Computed values

Within rigid-ion Morse (force field), cubic perovskite calcium titanate is found to have a cell volume (5 atoms) of 56.97 Å³ and a volume per atom of 11.39 Å³.